## wurtzite gallium mononitride in P63mc, V_N-Sc_Ga associate
DFT-HSE06 results
acceptor ionization energy (-/0): 3.10 eV
(-/0) thermodynamic transition level below the conduction band edge: 0.10 eV

## cubic boron monoarsenide, point defect O_As
r2SCAN with HSE06 band edges results
(0/+) thermodynamic transition level above the valence band edge: 0.29 eV
donor ionization energy (0/+): 1.54 eV

## monoclinic lanthanum orthovanadate, point defect Vac_O, site 4e at 0.39 0.22 0.12
r2SCAN with HSE06 band edges results
remark: further charges may be stable
(+/2+) thermodynamic transition level above the valence band edge: 3.35 eV
(+/2+) thermodynamic transition level below the conduction band edge: 1.80 eV

## m-hafnium(IV) oxide, point defect Ar_i
DFT-HSE06 results
(0/2+) thermodynamic transition level above the valence band edge: 1.60 eV
(0/2+) thermodynamic transition level below the conduction band edge: 4.12 eV
acceptor ionization energy (-/0): 5.42 eV
(-/0) thermodynamic transition level below the conduction band edge: 0.29 eV

## CaTa2O(P4O13)(P2O7) in C2/m, N on O's site, site 8j at 0.09 0.38 0.97
r2SCAN with HSE06 band edges results
(0/+) thermodynamic transition level above the valence band edge: 0.95 eV
donor ionization energy (0/+): 3.87 eV
acceptor ionization energy (-/0): 1.81 eV
(-/0) thermodynamic transition level below the conduction band edge: 3.00 eV

## YGaS3 in Ama2, point defect Mg_Y
r2SCAN+rVV10 with HSE06 band edges results
acceptor ionization energy (-/0): 0.70 eV
(-/0) thermodynamic transition level below the conduction band edge: 2.14 eV

## 2H-tungsten(IV) selenide, N_Se-Mo_W associate
DFT-HSE06 results
acceptor ionization energy (-/0): 0.37 eV
(-/0) thermodynamic transition level below the conduction band edge: 1.08 eV

## zinc-blende GaAs in F-43m, As vacancy
DD-RSH-CAM results
(0/+) thermodynamic transition level above the valence band edge: 0.92 eV
donor ionization energy (0/+): 0.61 eV
acceptor ionization energy (-/0): 1.14 eV
(-/0) thermodynamic transition level below the conduction band edge: 0.39 eV
(3-/-) thermodynamic transition level above the valence band edge: 1.32 eV
(3-/-) thermodynamic transition level below the conduction band edge: 0.21 eV

## LaY3O6 in C2, point defect Mg_Y, site 4c at 0.24 0.28 0.74
DFT-HSE06 results
(-/+) thermodynamic transition level above the valence band edge: 0.99 eV
(-/+) thermodynamic transition level below the conduction band edge: 4.20 eV

## bixbyite In2O3 in Ia-3, interstitial F
DFT-r2SCAN results
remark: F_i can rearrange into a lower defect
acceptor ionization energy (-/0): 0.29 eV

## InGaZnO4 in P2/m, N on O's site next to Zn on Ga's site, an ordered alloy
DFT-HSE06 results
remark: the host may rearrange around N_O–Zn_Ga(+4); N_O–Zn_Ga(+4) may not be converged; N_O–Zn_Ga(+3) may not be converged
(3+/4+) thermodynamic transition level above the valence band edge: 0.58 eV
(3+/4+) thermodynamic transition level below the conduction band edge: 2.40 eV

## AgGaGeS4 (silver gallium germanium sulfide) in I-4, point defect V_S
DFT-HSE06 results
(0/2+) thermodynamic transition level above the valence band edge: 0.81 eV
(0/2+) thermodynamic transition level below the conduction band edge: 2.26 eV
acceptor ionization energy (-/0): 2.06 eV
(-/0) thermodynamic transition level below the conduction band edge: 1.01 eV
(2-/-) thermodynamic transition level above the valence band edge: 2.54 eV
(2-/-) thermodynamic transition level below the conduction band edge: 0.53 eV

## calcium ferrite-type magnesium aluminium oxide, point defect Be_Al, site 4c at 0.09 0.25 0.9
r2SCAN with HSE06 band edges results
remark: further charges may be stable
acceptor ionization energy (-/0): 1.85 eV
(-/0) thermodynamic transition level below the conduction band edge: 5.29 eV

## CaAgSbTe3 in P21/m, Sb on Ca's site
DFT-HSE06 results
(0/+) thermodynamic transition level above the valence band edge: 0.60 eV
donor ionization energy (0/+): 0.62 eV
acceptor ionization energy (-/0): 0.97 eV
(-/0) thermodynamic transition level below the conduction band edge: 0.24 eV

## Cd2B2O5 (cadmium pyroborate) in P-1, point defect C_O, site 2i at 0.27 0.7 0.06
DFT-HSE06 results
(+/2+) thermodynamic transition level above the valence band edge: 1.13 eV
(+/2+) thermodynamic transition level below the conduction band edge: 3.23 eV
(0/+) thermodynamic transition level above the valence band edge: 2.02 eV
donor ionization energy (0/+): 2.34 eV
acceptor ionization energy (-/0): 2.66 eV
(-/0) thermodynamic transition level below the conduction band edge: 1.70 eV

## NaLuS2 (sodium lutetium sulfide) in R-3m, point defect Na_i
r2SCAN with HSE06 band edges results
(0/+) thermodynamic transition level above the valence band edge: 3.23 eV
donor ionization energy (0/+): 0.05 eV

## Sc2Te3 in Fddd, N on Te's site, site 16e at 0.38 0.12 0.12
r2SCAN+rVV10 with HSE06 band edges results
acceptor ionization energy (-/0): 0.01 eV
(-/0) thermodynamic transition level below the conduction band edge: 0.59 eV

## antimonselite (diantimony triselenide), point defect H_Se, site 4c at 0.37 0.25 0.55
DFT-HSE06 results
remark: further charges may be stable
(-/+) thermodynamic transition level above the valence band edge: 1.12 eV
(-/+) thermodynamic transition level below the conduction band edge: 0.33 eV

## beta-trisilicon tetranitride in P63/m, point defect O_i
PBE0 results
remark: the host may rearrange around O_i(-2)
(2-/0) thermodynamic transition level above the valence band edge: 2.86 eV

## scheelite-type rubidium metaperiodate, point defect H_i
r2SCAN with HSE06 band edges results
(0/+) thermodynamic transition level above the valence band edge: 2.80 eV
donor ionization energy (0/+): 1.77 eV
acceptor ionization energy (-/0): 2.85 eV
(-/0) thermodynamic transition level below the conduction band edge: 1.72 eV

## Tm3B5O12 in Pmna, point defect V_B, site 8i at 0.2 0.47 0.15
r2SCAN with HSE06 band edges results
remark: 4f levels left out
(3-/2-) thermodynamic transition level above the valence band edge: 2.63 eV
(3-/2-) thermodynamic transition level below the conduction band edge: 4.54 eV

## Bi2O2(SeO4) in Ccce, point defect H_i
r2SCAN with HSE06 band edges results
(-/+) thermodynamic transition level above the valence band edge: 2.32 eV
(-/+) thermodynamic transition level below the conduction band edge: 1.21 eV

## amorphous Hf2Si2O5N2, interstitial O, mean over sites
DFT-r2SCAN results
remark: the same calculation in HSE06 failed its lab check in oxides; a learned potential made the glass
(0/+) thermodynamic transition level above the valence band edge: 0.21 eV
acceptor ionization energy (-/0): 1.10 eV
(2-/-) thermodynamic transition level above the valence band edge: 0.70 eV
(2-/0) thermodynamic transition level above the valence band edge: 0.90 eV

## AlN glass (atomic ratio Al:N = 50:50), point defect Zr_Al, mean over sites
DFT-HSE06 results
remark: this method failed its lab check in oxides; a learned potential made the glass
(0/+) thermodynamic transition level above the valence band edge: 2.96 eV
donor ionization energy (0/+): 0.56 eV
acceptor ionization energy (-/0): 3.10 eV
(-/0) thermodynamic transition level below the conduction band edge: 0.42 eV

## BiSb3Te6 in Cm, point defect V_Sb, site 2a at 0.19 0 0.4
DFT-HSE06 results
remark: further charges may be stable
acceptor ionization energy (-/0): 0.00 eV
(-/0) thermodynamic transition level below the conduction band edge: 0.52 eV
(2-/-) thermodynamic transition level above the valence band edge: 0.00 eV
(2-/-) thermodynamic transition level below the conduction band edge: 0.52 eV
(3-/2-) thermodynamic transition level above the valence band edge: 0.00 eV
(3-/2-) thermodynamic transition level below the conduction band edge: 0.52 eV

## ScInTe3 in Cmc21, Te on In's site
DFT-HSE06 results
(0/+) thermodynamic transition level above the valence band edge: 0.50 eV
donor ionization energy (0/+): 0.66 eV
acceptor ionization energy (-/0): 0.64 eV
(-/0) thermodynamic transition level below the conduction band edge: 0.52 eV

## C40 moly disilicide, point defect Ga_Si
DFT-HSE06 results
acceptor ionization energy (-/0): 0.00 eV
(-/0) thermodynamic transition level below the conduction band edge: 0.54 eV

## CaMg2Bi2 in P-3m1, point defect Pm_Ca
r2SCAN+rVV10 with HSE06 band edges results
remark: further charges may be stable; 4f levels left out
(0/+) thermodynamic transition level above the valence band edge: 0.94 eV
donor ionization energy (0/+): 0.18 eV

## SrCuTeF in P4/nmm, point defect H_i
DFT-HSE06 results
remark: further charges may be stable
(-/+) thermodynamic transition level above the valence band edge: 0.76 eV
(-/+) thermodynamic transition level below the conduction band edge: 1.79 eV

## CaGe4O9 in C2, point defect Ge_i
DFT-HSE06 results
(2+/4+) thermodynamic transition level above the valence band edge: 1.61 eV
(2+/4+) thermodynamic transition level below the conduction band edge: 3.55 eV
(+/2+) thermodynamic transition level above the valence band edge: 4.16 eV
(+/2+) thermodynamic transition level below the conduction band edge: 1.00 eV

## V2O5 (divanadium pentoxide) in C2/m, point defect Nb_V
DFT-HSE06 results
(0/2+) thermodynamic transition level above the valence band edge: 0.89 eV
(0/2+) thermodynamic transition level below the conduction band edge: 2.24 eV

## SrAu2O4 in I41/a, point defect H_i
DFT-HSE06 results
(-/+) thermodynamic transition level above the valence band edge: 2.42 eV
(-/+) thermodynamic transition level below the conduction band edge: 0.83 eV